DFT results

We ran r²SCAN+rVV10 on Ba1 Cu2 Se2 [#62] and found that its E_form is -1.1 eV/atom. When Au1 Ga2 Mg1 [#63] is calculated with DFT-r2SCAN, the size of the Ga NMR quadrupolar coupling CQ is 4.98 MHz and the position of the highest-frequency peak in the gallium NQR spectrum is 2.60 MHz. When H4 K1 N1 S4 W1 [#82] is calculated with r²SCAN+D3(BJ), the V/N is 19 Å^3/atom. When Ca3 Ir1 O6 [#14] is calculated with DFT-r2SCAN, the E_form is -2.4 eV/atom. When Ag1 S4 Sc6 [#63] is calculated with DFT-HSE06, the computed energy gap is 0.0 eV. We ran r²SCAN+SOC on ZnTe [F-43m] and found that its Seebeck coefficient at zero doping and T = 900 K is -515 μV K⁻¹. When L12 PtNi3 (+3.6% [110]/[001] shear strain) is calculated with optB86b-vdW+SOC, the electronic DOS in a window of about ±0.2 eV centered on the Fermi energy is 1.718 states/eV per atom, the maximum site-projected spin moment is 0.613 μ_B and the max. abs. orbital moment on a single atom is 0.095 μ_B. We ran r²SCAN+rVV10 on amorphous Si68Y24Sr8 oxide (remark: a learned potential made the glass) and found that its glass-limit thermal conductivity at room temperature from Cahill's formula is 0.96 W/m-K, its κ_min (Cahill-Pohl, high-T limit) is 1.1 W/m-K, its longitudinal sound speed cL is 5.30 km s⁻¹ and its transverse sound velocity vt is 2.98 km s⁻¹. When Br6 Hg1 Li2 Mn1 [#146] is calculated with r²SCAN+U+rVV10, the V/N is 25 Å^3/atom. When C5H13ClN2O2 [#4] is calculated with r²SCAN+SOC, the spin splitting of the valence band is 8 meV and the conduction-band spin splitting is 0.00 meV. We ran DFT-r2SCAN on F replacing C paired with Ti replacing Si in 4H-SiC and found that its metastable (3+/2+) CTL above the VBM is 0.58 eV and its metastable (2+/+) CTL above the VBM is 0.69 eV. When Fm-3m Al(111)/Pm-3m YZn(111), fit 2 is calculated with r²SCAN+rVV10, the interfacial work of separation is 2.27 J m-2, the minimum distance across the interface d_min is 2.55 Å and the ΔΦ (Al relative to YZn) is 0.296 eV. We ran DFT-r2SCAN on B4 Ti3 W1 [#6] and found that its first-neighbor distance r(B–B) is 1.82 Å, its NN Ti–B separation is 2.32 Å and its NN W–B separation is 2.32 Å. We ran DFT-r2SCAN on Gd1 Sn2 [#63] and found that its single-crystal elastic constant C11 is 107 GPa, its single-crystal elastic constant C12 is 39.6 GPa, its single-crystal elastic constant C13 is 55.6 GPa, its single-crystal elastic constant C22 is 79.8 GPa, its single-crystal elastic constant C23 is 31.8 GPa and its single-crystal elastic constant C33 is 122 GPa. We ran DFT-r2SCAN on La2 Pt1 Si2 [#12] and found that its net spin magnetisation including spin-orbit coupling is 0.29 μB per formula unit. When La1 Pt2 Ti1 Zn1 [#119] is calculated with r²SCAN+SOC (remark: doubtful: it includes the strain energy of another functional's geometry), the E_form is -0.9 eV/atom.